Computed values

Crystal  Symmetry  Theory  Remark  Result
Nb2VMn  Fm-3m  HSE  doubtful: a missing or small moment may come from starting with too little spin, or none  lowest Γ-point phonon frequency excluding acoustic modes (imaginary reported as negative) 225.1 1/cm
Zr3Te4  P63/m  HSE  -  calculated energy gap 0.00 eV